## C4 Cd1 Hg1 N4 S4 [I4̄]
OFR2 results
cell volume V: 533.3 Å³
number of formula units Z: 2
volume per atom: 19.05 Å³

## Y3Cu2Ga [Cmcm]
r²SCAN+rVV10 results
cell volume V (Z = 4): 529.0 Å³
volume per atom: 22.04 Å³

## F6 Ga1 In1 Ti1 [C2]
r²SCAN+U results
cell volume V: 343.1 Å³
number of atoms in the cell: 18
volume per atom: 19.06 Å³

## WN2 [P-6m2]
PET-OMAD-S (machine-learned potential) results
cell volume V (3 atoms): 28.29 Å³